Calculated properties

Calculations on ordered Sn₀.₃₇₅Si₀.₆₂₅ (space group P4̄3m, #215) with GFN1-xTB (tight binding) yield a cell volume per atom of 25.6 Å^3/atom.